NbSnF6 in C2/m by DFT (r2SCAN) → NN Nb–F separation 1.98 Å, NN Sn–F separation 2.39 Å
MnCd2TlBr8 in P-1 by r2SCAN+U+rVV10 → NN Mn–Br separation 2.51 Å, NN Cd–Br separation 2.53 Å, NN Tl–Br separation 3.30 Å
AgPH2Se2 in C2/m by r2SCAN+rVV10 → NN P–H separation 1.41 Å, NN P–Se separation 2.18 Å, NN Ag–Se separation 2.69 Å
SnCdLaH in P4/nmm by DFT (r2SCAN) → NN La–H separation 2.53 Å, NN Cd–Sn separation 2.94 Å
SnZn2Mg2 in Cmmm by DFT (r2SCAN) → shortest Zn–Zn bond length 2.48 Å, NN Zn–Sn separation 2.80 Å, NN Mg–Zn separation 2.86 Å
V5MnRu6 in Cmmm by DFT (r2SCAN) → NN V–Ru separation 2.56 Å, NN Mn–Ru separation 2.61 Å
Y2Rh5Ge2Bi in P4/mbm by DFT (r2SCAN) → NN Rh–Ge separation 2.47 Å, NN Y–Ge separation 2.83 Å, NN Rh–Bi separation 2.90 Å
BeCdGe2P4 in I-4 by DFT (r2SCAN) → NN Be–P separation 2.22 Å, NN Ge–P separation 2.32 Å, NN Cd–P separation 2.50 Å
TaSbO5 in C2/c by DFT (r2SCAN) → NN Ta–O separation 1.90 Å, NN Sb–O separation 1.93 Å
La2Ni8Sb in Amm2 by DFT (r2SCAN) → shortest Ni–Ni bond length 2.36 Å, NN Ni–Sb separation 2.42 Å, NN La–Ni separation 2.77 Å
SnInPo in R-3m by r2SCAN+rVV10 → shortest Sn–Sn bond length 2.79 Å, NN In–Sn separation 2.80 Å, NN In–Po separation 2.96 Å
TaGdCa2O6 in Pc by DFT (r2SCAN) → NN Ta–O separation 1.97 Å, NN Ca–O separation 2.25 Å, NN Gd–O separation 2.26 Å
C15H11ClLiN3O4 in P-1 by r2SCAN+rVV10 → NN C–H separation 1.08 Å, NN C–N separation 1.33 Å, NN O–Cl separation 1.44 Å, NN Li–O separation 2.01 Å
NpHgTl2Br6 in R3 by r2SCAN+rVV10 → NN Np–Br separation 2.76 Å, NN Tl–Br separation 3.24 Å, NN Tl–Hg separation 3.42 Å
InAg2RhSc4 in R-3m by DFT (r2SCAN) → NN Sc–Rh separation 2.68 Å, NN Sc–Ag separation 2.84 Å, NN Sc–In separation 3.04 Å
Al4AuYGe2 in R-3m by DFT (r2SCAN) → NN Au–Al separation 2.56 Å, NN Al–Ge separation 2.58 Å, NN Y–Ge separation 2.98 Å
RuCaF6 in C2/m by r2SCAN+rVV10 → NN Ru–F separation 1.88 Å, NN Ca–F separation 2.25 Å
GaZnZrSc in F-43m by DFT (r2SCAN) → NN Sc–Ga separation 2.88 Å, NN Sc–Zn separation 2.88 Å, NN Zr–Zn separation 2.88 Å
LuSb2O4Cl in P4/mmm by DFT (r2SCAN) → NN Sb–O separation 2.15 Å, NN Lu–O separation 2.32 Å, NN Sb–Cl separation 3.29 Å
Bi2MnHo6 in P-62m by r2SCAN+rVV10 → NN Ho–Mn separation 2.90 Å, NN Ho–Bi separation 3.18 Å
KBaMnCl5 in C2/c by r2SCAN+U+rVV10 → NN Mn–Cl separation 2.37 Å, NN Ba–Cl separation 2.95 Å, NN K–Cl separation 3.03 Å
Co4MgB4 in P42/nmc by DFT (r2SCAN) → shortest B–B bond length 1.76 Å, NN Co–B separation 1.99 Å, NN Mg–Co separation 2.66 Å
Cu2Pd4MnTe in R-3m by DFT (r2SCAN) → NN Pd–Cu separation 2.57 Å, NN Mn–Pd separation 2.65 Å, NN Pd–Te separation 2.73 Å
zeta-Fe2N-type divanadium carbide by DFT (r2SCAN) → NN V–C separation 2.00 Å